Compound  Space group  Functional  Result
Zr2Au4Zn3  C2/m, monoclinic  r²SCAN  reflectivity (450 nm) 52 %; reflectivity (550 nm) 53 %; reflectivity (633 nm) 56 %; reflectivity (650 nm) 56 %
ordered Hf0.75Zr0.25N  Pm-3m, cubic  r²SCAN  crystallographic density D_x 12.11 g/cm³; decomposition energy ΔE_d (compound minus competing phases) 51 meV per atom; energy of cohesion 7.38 eV atom⁻¹; DOS(E_F) 0.31 per eV per atom